1. ScCuGe in R3m: r2SCAN meta-GGA conventional cell volume (hexagonal axes) 450.4 Å³, number of formula units Z 9, volume per atom 16.68 Å³